Simulation summary

compound; space group; functional; remark; result
Br2Ti; P-3m1; r2SCAN+U+rVV10; -; "highest phonon frequency ω_max 261 cm⁻¹; highest zone-centre LO frequency 261 cm⁻¹; phonon band center 140 cm⁻¹; first-moment Debye temperature 268 K; largest gap in the phonon spectrum 45 cm⁻¹; zero-point energy correction 26.0 meV per atom"
BaFeKO3; Cmce; r2SCAN+U; -; "highest phonon frequency ω_max 782 cm⁻¹; phonon band center 254 cm⁻¹; first-moment Debye temperature 488 K; largest gap in the phonon spectrum 180 cm⁻¹; zero-point energy correction 47.3 meV per atom; c_V(298 K) 0.456 J g⁻¹ K⁻¹"
AgGeP3Si; Cm; r2SCAN; may be too low, without LO-TO splitting; highest phonon frequency ω_max 518 cm⁻¹
La3MnAlSe7; P63; r2SCAN+rVV10; -; "highest phonon frequency ω_max 403 cm⁻¹; highest zone-centre LO frequency 398 cm⁻¹; phonon band center 143 cm⁻¹; first-moment Debye temperature 274 K; largest gap in the phonon spectrum 134 cm⁻¹; zero-point energy correction 26.6 meV per atom"
O9Ta2Zn4; P-3c1; r2SCAN; -; "highest phonon frequency ω_max 815 cm⁻¹; phonon band center 334 cm⁻¹; first-moment Debye temperature 640 K; largest gap in the phonon spectrum 0 cm⁻¹; zero-point energy correction 62.1 meV per atom; c_V(298 K) 0.383 J g⁻¹ K⁻¹"
Be2MgN2; P-3m1; r2SCAN; -; "highest phonon frequency ω_max 981 cm⁻¹; highest zone-centre LO frequency 981 cm⁻¹; phonon band center 562 cm⁻¹; first-moment Debye temperature 1079 K; largest gap in the phonon spectrum 0 cm⁻¹; zero-point energy correction 104.6 meV per atom"
Al2GeO4(OH)2; C2/c; r2SCAN; -; "highest phonon frequency ω_max 3737 cm⁻¹; highest zone-centre LO frequency 3736 cm⁻¹; phonon band center 688 cm⁻¹; first-moment Debye temperature 1319 K; largest gap in the phonon spectrum 2537 cm⁻¹; zero-point energy correction 127.9 meV per atom"
Ag2F8Mg3; C2/m; r2SCAN; -; "highest phonon frequency ω_max 575 cm⁻¹; highest zone-centre LO frequency 575 cm⁻¹; phonon band center 271 cm⁻¹; first-moment Debye temperature 520 K; largest gap in the phonon spectrum 0 cm⁻¹; zero-point energy correction 50.4 meV per atom"
Ca2MnAs2; Cmc21; r2SCAN; -; "highest phonon frequency ω_max 264 cm⁻¹; highest zone-centre LO frequency 264 cm⁻¹; phonon band center 159 cm⁻¹; first-moment Debye temperature 304 K; largest gap in the phonon spectrum 0 cm⁻¹; zero-point energy correction 29.5 meV per atom"
MnNa5O4; Pmn21; r2SCAN+U; -; "highest phonon frequency ω_max 612 cm⁻¹; highest zone-centre LO frequency 611 cm⁻¹; phonon band center 273 cm⁻¹; first-moment Debye temperature 524 K; largest gap in the phonon spectrum 33 cm⁻¹; zero-point energy correction 50.8 meV per atom"
CCr2PrSi2; P4/mmm; r2SCAN; -; "highest phonon frequency ω_max 625 cm⁻¹; phonon band center 284 cm⁻¹; first-moment Debye temperature 545 K; largest gap in the phonon spectrum 73 cm⁻¹; zero-point energy correction 52.8 meV per atom; c_V(298 K) 0.402 J g⁻¹ K⁻¹"
CaTaAsO6; P-31c; r2SCAN; -; "highest phonon frequency ω_max 774 cm⁻¹; phonon band center 393 cm⁻¹; first-moment Debye temperature 754 K; largest gap in the phonon spectrum 35 cm⁻¹; zero-point energy correction 73.1 meV per atom; c_V(298 K) 0.417 J g⁻¹ K⁻¹"